When tetragonal TaVTi₄Ga₂ intermetallic (I4/mmm) is calculated with HSE06, the computed Eg is 0.00 eV.
We ran r2SCAN on the F_O–C_O complex in monoclinic hafnium(IV) oxide (remark: C_O–F_O(+5) may not be converged) and found that its metastable trap level Et − Ev (5+/6+) is 0.48 eV.